Calculated properties

Task: estimate the DFT-r2SCAN result for Li<sub>3</sub>CaVN<sub>3</sub> (space group No. 148).
Answer: field gradient Vzz (N) 3.54 ×10²¹ V/m², field gradient's asymmetry (N) 0.75, quadrupole coupling size (N) 1.75 MHz and highest NQR line (N) 1.64 MHz

Task: estimate the DFT-r2SCAN result for K<sub>3</sub>NaIrO<sub>6</sub> (space group No. 167).
Answer: field gradient Vzz (K) -1.94 ×10²¹ V/m², field gradient's asymmetry (K) 0.53, quadrupole coupling size (K) 2.82 MHz, highest NQR line (K) 1.48 MHz, field gradient Vzz (Na) -1.64 ×10²¹ V/m² and field gradient's asymmetry (Na) 0.04

Task: estimate the DFT-r2SCAN result for VRu2Ir6 (space group C2/m).
Answer: field gradient Vzz (V) 0.51 ×10²¹ V/m², field gradient's asymmetry (V) 0.80, quadrupole coupling size (V) 0.644 MHz, highest NQR line (V) 0.129 MHz, field gradient Vzz (Ru) 1.89 ×10²¹ V/m² and field gradient's asymmetry (Ru) 0.93

Task: estimate the r2SCAN+U result for Cs<sub>2</sub>PuTa<sub>3</sub>O<sub>12</sub> (space group No. 166).
Answer: field gradient Vzz (Cs) 0.179 ×10²¹ V/m², field gradient's asymmetry (Cs) 0.00, quadrupole coupling size (Cs) 0.015 MHz, highest NQR line (Cs) 0.003 MHz, field gradient Vzz (Ta) 34.0 ×10²¹ V/m² and field gradient's asymmetry (Ta) 0.13

Task: estimate the DFT-r2SCAN result for RhCu<sub>2</sub>Zn<sub>5</sub> (space group No. 139).
Answer: field gradient Vzz (Rh) 0.26 ×10²¹ V/m², field gradient's asymmetry (Rh) 0.00, field gradient Vzz (Cu) 1.65 ×10²¹ V/m², field gradient's asymmetry (Cu) 0.00, quadrupole coupling size (Cu) 8.76 MHz and highest NQR line (Cu) 4.38 MHz

Task: estimate the DFT-r2SCAN result for TaNbSi (space group No. 69).
Answer: field gradient Vzz (Ta) 8.30 ×10²¹ V/m², field gradient's asymmetry (Ta) 0.37, quadrupole coupling size (Ta) 637 MHz, highest NQR line (Ta) 134 MHz, field gradient Vzz (Nb) 3.20 ×10²¹ V/m² and field gradient's asymmetry (Nb) 0.46

Task: estimate the r2SCAN+rVV10 result for La<sub>6</sub>As<sub>2</sub>PSe<sub>3</sub> (space group No. 12).
Answer: field gradient Vzz (As) 1.11 ×10²¹ V/m², field gradient's asymmetry (As) 0.09, quadrupole coupling size (As) 8.36 MHz, highest NQR line (As) 4.19 MHz, field gradient Vzz (P) 0.45 ×10²¹ V/m² and field gradient's asymmetry (P) 0.26

Q: What does r2SCAN+U+rVV10 give for CuMg<sub>2</sub>Cl<sub>6</sub> (space group No. 12)?
A: The field gradient Vzz (Cu) is 22.0 ×10²¹ V/m², the field gradient's asymmetry (Cu) is 0.04, the quadrupole coupling size (Cu) is 117 MHz, the highest NQR line (Cu) is 58.5 MHz, the field gradient Vzz (Mg) is -0.75 ×10²¹ V/m² and the field gradient's asymmetry (Mg) is 0.36.

Task: estimate the DFT-r2SCAN result for Zr<sub>4</sub>Fe<sub>3</sub>Al<sub>16</sub> (space group No. 123).
Answer: field gradient Vzz (Zr) 3.01 ×10²¹ V/m², field gradient's asymmetry (Zr) 0.15, quadrupole coupling size (Zr) 12.8 MHz and highest NQR line (Zr) 3.83 MHz

Q: What does DFT-r2SCAN give for Ti<sub>4</sub>ZnC<sub>2</sub>As (space group No. 187)?
A: The field gradient Vzz (Zn) is -10.2 ×10²¹ V/m², the field gradient's asymmetry (Zn) is 0.00, the quadrupole coupling size (Zn) is 30.1 MHz, the highest NQR line (Zn) is 9.03 MHz, the field gradient Vzz (C) is 0.16 ×10²¹ V/m² and the field gradient's asymmetry (C) is 0.00.

Task: estimate the DFT-r2SCAN result for Th<sub>5</sub>Ge<sub>4</sub>As (space group No. 87).
Answer: field gradient Vzz (Ge) -0.76 ×10²¹ V/m², field gradient's asymmetry (Ge) 0.10, quadrupole coupling size (Ge) 3.59 MHz, highest NQR line (Ge) 0.598 MHz, field gradient Vzz (As) -1.03 ×10²¹ V/m² and field gradient's asymmetry (As) 0.00

Q: What does DFT-r2SCAN give for Sr<sub>4</sub>AlRuO<sub>8</sub> (space group No. 65)?
A: The field gradient Vzz (Al) is -2.05 ×10²¹ V/m², the field gradient's asymmetry (Al) is 0.00, the quadrupole coupling size (Al) is 7.27 MHz, the highest NQR line (Al) is 2.18 MHz, the field gradient Vzz (Ru) is 1.73 ×10²¹ V/m² and the field gradient's asymmetry (Ru) is 0.04.

Task: estimate the r2SCAN+rVV10 result for BiPSe<sub>4</sub> (space group No. 15).
Answer: field gradient Vzz (Bi) 16.8 ×10²¹ V/m², field gradient's asymmetry (Bi) 0.62, quadrupole coupling size (Bi) 171 MHz, highest NQR line (Bi) 27.7 MHz, field gradient Vzz (P) -0.36 ×10²¹ V/m² and field gradient's asymmetry (P) 0.31

Task: estimate the DFT-r2SCAN result for NiPt (space group No. 12).
Answer: field gradient Vzz (Ni) 2.36 ×10²¹ V/m², quadrupole coupling size (Ni) 9.24 MHz and highest NQR line (Ni) 4.63 MHz

Q: What does r2SCAN+rVV10 give for C6H12MnN8O4 (space group P-1)?
A: The field gradient Vzz (Mn) is 2.48 ×10²¹ V/m², the field gradient's asymmetry (Mn) is 0.56, the quadrupole coupling size (Mn) is 19.8 MHz and the highest NQR line (Mn) is 5.63 MHz.

Q: What does DFT-r2SCAN give for K<sub>2</sub>Ge(OH)<sub>6</sub> (space group No. 148)?
A: The field gradient Vzz (K) is -0.58 ×10²¹ V/m², the field gradient's asymmetry (K) is 0.00, the quadrupole coupling size (K) is 0.849 MHz, the highest NQR line (K) is 0.425 MHz, the field gradient Vzz (Ge) is -1.24 ×10²¹ V/m² and the field gradient's asymmetry (Ge) is 0.00.

Task: estimate the DFT-r2SCAN result for HfV<sub>2</sub>Pd<sub>9</sub> (space group No. 139).
Answer: field gradient Vzz (Hf) -8.04 ×10²¹ V/m², field gradient's asymmetry (Hf) 0.07, quadrupole coupling size (Hf) 655 MHz, highest NQR line (Hf) 140 MHz, field gradient Vzz (V) 1.85 ×10²¹ V/m² and field gradient's asymmetry (V) 0.21

Task: estimate the DFT-r2SCAN result for CaZnAs (space group No. 12).
Answer: field gradient Vzz (Ca) -1.59 ×10²¹ V/m², field gradient's asymmetry (Ca) 0.39, quadrupole coupling size (Ca) 1.56 MHz, highest NQR line (Ca) 0.330 MHz, field gradient Vzz (Zn) 4.47 ×10²¹ V/m² and field gradient's asymmetry (Zn) 0.98

Q: What does DFT-r2SCAN give for FeCu<sub>3</sub> (space group No. 166)?
A: The field gradient Vzz (Fe) is 5.44 ×10²¹ V/m² and the field gradient's asymmetry (Fe) is 0.00.

Task: estimate the DFT-r2SCAN result for Sr<sub>3</sub>Ni<sub>4</sub>Ir<sub>2</sub>As<sub>6</sub> (space group No. 71).
Answer: field gradient Vzz (Ni) 3.73 ×10²¹ V/m², field gradient's asymmetry (Ni) 0.32, quadrupole coupling size (Ni) 14.6 MHz and highest NQR line (Ni) 7.42 MHz

Task: estimate the DFT-r2SCAN result for Ca<sub>2</sub>YAg<sub>9</sub> (space group No. 166).
Answer: field gradient Vzz (Ca) -0.25 ×10²¹ V/m², field gradient's asymmetry (Ca) 0.00, quadrupole coupling size (Ca) 0.243 MHz, highest NQR line (Ca) 0.052 MHz, field gradient Vzz (Y) 5.90 ×10²¹ V/m² and field gradient's asymmetry (Y) 0.00

Task: estimate the r2SCAN+rVV10 result for LuTeAt (space group No. 59).
Answer: field gradient Vzz (Lu) 4.35 ×10²¹ V/m², field gradient's asymmetry (Lu) 0.43, quadrupole coupling size (Lu) 367 MHz, highest NQR line (Lu) 77.1 MHz, field gradient Vzz (Te) 4.78 ×10²¹ V/m² and field gradient's asymmetry (Te) 0.05

Q: What does DFT-r2SCAN give for YAu<sub>2</sub>ZnAl<sub>2</sub> (space group No. 164)?
A: The field gradient Vzz (Y) is -1.81 ×10²¹ V/m², the field gradient's asymmetry (Y) is 0.00, the field gradient Vzz (Zn) is -0.73 ×10²¹ V/m², the field gradient's asymmetry (Zn) is 0.00, the quadrupole coupling size (Zn) is 2.15 MHz and the highest NQR line (Zn) is 0.645 MHz.

Q: What does DFT-r2SCAN give for Na<sub>3</sub>TlF<sub>7</sub> (space group No. 8)?
A: The field gradient Vzz (Tl) is -9.97 ×10²¹ V/m² and the field gradient's asymmetry (Tl) is 0.17.